[r2SCAN for the defects, against the other code's G0W0 band edges] weberite-type La₃TaO₇ [Cmcm, No. 63]: p-type doping limit above G0W0's valence-band top = 1.71 eV, n-type doping limit below G0W0's conduction-band bottom = 0.69 eV